Simulation summary

When Ru₃Ge₇ in Im3̄m, No. 229 is calculated with DFT (r2SCAN), the magnetic moment is 0.00 μB per atom. We ran r2SCAN+rVV10 with HSE06 band edges on the Ba self-interstitial in Ba₃Al₃As₅ in R3̄c, No. 167 (remark: further charges may be stable) and found that its transition level above valence band (+2/+1) is 1.10 eV and its transition level below conduction band (+2/+1) is 0.85 eV. We ran PET-OMAD-S (machine-learned potential) on SnSiGe2 in Pm (-1% uniaxial strain along [010]) (remark: without LO-TO splitting) and found that its highest zone-center phonon is 371 cm⁻¹. We ran r2SCAN+rVV10 on C₃₀H₂₄Cl₆N₄O₈Zn₂ in P1̄, No. 2 and found that its hole mass (at 7° from [01−1]) is 23 m_e and its hole mass (at 11° from a) is 47 m_e. We ran r2SCAN+rVV10 on SnP₂O₃Cl₈ in P1̄, No. 2 and found that its mean Bader basin volume (Sn) is 11.3 Å³, its mean Bader basin volume (P) is 4.4 Å³, its mean Bader basin volume (O) is 15.6 Å³ and its mean Bader basin volume (Cl) is 31.8 Å³. We ran r2SCAN+rVV10 on Ba₄AlP₄ in P4₂/nmc, No. 137 and found that its formation energy is -1.16 eV per atom. When Ca₂IrB in R3m, No. 160 is calculated with r2SCAN+rVV10, the wavelength (dip in reflectance) is 520 nm and the reflectance (dip in reflectance) is 30 %. When ordered Mg₀.₅Zn₁.₅Ag₃ in P2₁/m, No. 11 is calculated with DFT (r2SCAN), the nearest neighbours (Ag–Zn) is 2.67 Å, the nearest neighbours (Ag–Ag) is 2.82 Å and the nearest neighbours (Mg–Ag) is 2.84 Å. When La₃Fe₂RuCo₆ in C2/m, No. 12 is calculated with DFT (PBEsol) (remark: doubtful: it relaxed to a cell whose proportions differ from the given one's by over 8%), the formation energy is 0.01 eV per atom. We ran hybrid DFT (HSE06) on the (0001) GeAsTe₃ surface in P3̄1m, No. 162 (outermost layer 3 Te, subsurface Ge, from the bulk band edges) and found that its surface ionization energy is 4.92 eV. When RbSr₂IO₆ in R3̄, No. 148 is calculated with DFT (r2SCAN), the formation energy is -1.87 eV per atom. We ran hybrid DFT (HSE06) on Ba₃Sb₂O₈ in R3̄m, No. 166 (under biaxial strain of -2.4% in the (0001) plane) and found that its lowest optical phonon at the zone centre (negative if imaginary) is -59.11 cm⁻¹. We ran DFT (r2SCAN) on monazite-type calcium sulphate and found that its distance to the next valence band is 0.00 eV. We ran DFT (r2SCAN) on Y₂ZrO₅ in Pnma, No. 62 and found that its electronic permittivity is 4.67, its ionic permittivity is 15.6, its refractive index is 2.16, its birefringence is 0.059, its reflectance below the gap is 0.135 and its electronic polarisability is 12.4 Å³ per formula unit. When dihafnium selenide in P6₃/mmc, No. 194 is calculated with DFT (r2SCAN), the states at Fermi level with spin-orbit coupling is 0.35 per eV per atom. When TaGa in P4/mmm, No. 123 is calculated with r2SCAN+rVV10, the mean surface energy of the equilibrium shape is 1.89 J/m², the flatness of the equilibrium shape is 1, the elongation of the equilibrium shape is 1.12, the sphericity of the equilibrium shape is 0.91 and the formation energy of a 5 nm particle is 0.082 eV per atom.